DFT results

hexagonal close-packed Sr | vdW-DF2 | unit cell volume 109.5 Å³ | number of atoms in the cell 2
rhombohedral niobium molybdenum tin germanide (Nb3Mo3SnGe) in R3, No. 146 | DFT-PBEsol | volume of the unit cell (hexagonal axes) 393.1 Å³ | number of atoms in the cell 24
Ti6Ta2Mo in P-3 | DFT-PBEsol | conventional cell volume (Z = 1) 149.6 Å³
monoclinic Re2Gd2Si2C in C2/m, No. 12 | DFT-r2SCAN | unit cell volume 243.3 Å³ | number of formula units Z 2